Simulation summary

amorphous SiO2–Sr3Nb interface
functional: r²SCAN with HSE06 band edges
remark: a learned potential made the glass; doubtful
hole barrier: 6.466 eV

amorphous Al2O3–Tc interface
functional: r²SCAN with HSE06 band edges
remark: a learned potential made the glass; doubtful
hole barrier: 4.20 eV

amorphous MgTiO3/GaN stack
functional: r²SCAN with hybrid band edges
remark: a learned potential made the glass
hole barrier: 1.19 eV

monolayer BiOI on TiTe2
functional: r²SCAN+rVV10 with HSE06 band edges
remark: this method failed a lab check: a barrier's change between two contacts, against spectra
hole barrier: 1.84 eV